Simulation summary

PtF4 [Fdd2] by r²SCAN → electron polaron coupling constant α 1.86, e⁻ polaron binding energy 115 meV, electron effective mass including polaronic renormalisation 7.7 mₑ, Frohlich coupling strength for holes 2.91, average energy of the polar longitudinal-optic modes 60 meV
pyrochlore-type In₂Si₂O₇ by r²SCAN → electron polaron coupling constant α 1.61, e⁻ polaron binding energy 119 meV, electron effective mass including polaronic renormalisation 0.42 mₑ, Frohlich coupling strength for holes 5.07, stabilisation energy of the hole polaron 398 meV, average energy of the polar longitudinal-optic modes 73 meV